DFT results

* double perovskite Ba₂CaTeO₆, Ca vacancy (V_{Ca}): DFT-HSE06 E_CBM - E(2+/+) 4.29 eV, E(+/2−) - E_VBM 1.01 eV, E_CBM - E(+/2−) 4.22 eV
* LiAl₁₆Te₈S₁₆ in #8: DFT-r2SCAN calculated density 3.15 g/cm³, energy relative to the most stable decomposition products 44 meV atom⁻¹, cohesion energy 4.04 eV per atom
* LiRuIn₂ in #225: DFT-PBEsol bulk elastic modulus 110 GPa
* SrTiO₃(100)/Bi₂Al₄O₉(010) stack, coincidence cell 4: r²SCAN+rVV10 ideal work of separation (W_sep) 0.719 J/m2, closest atomic contact across the interface 1.84 angstrom, interface dipole 0.578 eV
* Cu₅Co₃Ni₆ in #8: PET-OMat-S (machine-learned potential) frequency of the lowest Γ-point optical mode (negative values denote imaginary frequencies) 81.81 1/cm
* Cd₃(TeO₃)₂Br₂ in #12: r²SCAN+rVV10 hole eff. mass (b direction) 1.1 m_0, effective mass of holes in a direction inclined at 6° to [10−1] 1.2 m_0, effective mass of holes in a direction inclined at 10° to [101] 2.2 m_0
* CaLaCuSeS₂ in #63: DFT-r2SCAN La quadrupolar coupling magnitude 34.4 MHz, highest pure quadrupole resonance frequency of lanthanum 7.35 MHz, EFG tensor eigenvalue Vzz for Cu 1.67 ×10²¹ V/m², electric field gradient asymmetry η at the copper nucleus 0.94, Cu quadrupolar coupling magnitude 8.88 MHz, highest pure quadrupole resonance frequency of copper 5.06 MHz
* ScFe₄Al (1 1 0) in #216, terminated by a half layer of Fe over ScFe₂Al: DFT-r2SCAN surface relaxation Δz of the outer Fe atoms (relative to the slab center, outward positive) -0.13 angstrom
* Mn₄Zn₉ in #217: DFT-r2SCAN single-crystal elastic constant C11 150 GPa, single-crystal elastic constant C12 54.8 GPa, single-crystal elastic constant C44 41.2 GPa
* 3R-CuAlO₂: sX-LDA calculated largest gap near EF 3.655 eV, calculated HOMO-LUMO gap 3.655 eV
* B2 CsI: revTPSS longitudinal velocity of sound 2.10 km/s, shear wave velocity 1.25 km/s, T_Debye 112 K; vs measured: longitudinal speed of sound 2.212 km/s (CsCl structure, polycrystal, derived from elastic constants and density, VRH average), transverse speed of sound 1.267 km/s (CsCl structure, polycrystal, derived from elastic constants and density, VRH average), Debye temperature 102 K (from measurements near half the Debye temperature)
* Y2Co2Zn3 in C2/m: DFT-r2SCAN single-crystal elastic constant C11 132 GPa, single-crystal elastic constant C12 50.0 GPa, single-crystal elastic constant C13 69.9 GPa, single-crystal elastic constant C22 154 GPa, single-crystal elastic constant C23 68.4 GPa, single-crystal elastic constant C33 142 GPa
* BaV₆O₁₁ in #63: r²SCAN+U max. phonon frequency 731 1/cm, average phonon frequency 362 1/cm, Debye temperature from the first moment of the phonon density of states 695 K, largest frequency gap in the phonon band structure 34 1/cm, phonon zero-point energy EZP 67.3 meV atom⁻¹, specific isochoric heat capacity cv at T = 298 K 0.555 J/(g K)
* C₁₀H₁₀N₄PtS₄ in #2: r²SCAN+rVV10 formation energy from the elements 0.02 eV per atom
* Ti₃Cu₄ (1 1 2) in #139: DFT-r2SCAN work function Φ 3.97 eV
* YInO₃ in #194: DFT-HSE06 frequency of the lowest Γ-point optical mode (negative values denote imaginary frequencies) 39.04 1/cm